DFT results

r2SCAN with the coupling to phonons predicts that CGaMoNb [P63mc] (spin-orbit: if heavy) has a Sommerfeld coefficient γ (r2SCAN, SOC-corrected where applicable) of 9.45 mJ/(mol K²).